First-principles data

Fm-3m Li2Te(111) on P-3m1 Sm2O2Se(01-11), fit 2 | r2SCAN+rVV10 with HSE06 band edges (remark: 4f levels left out) | valence offset (film less substrate) 0.481 eV | conduction offset (film less substrate) 0.429 eV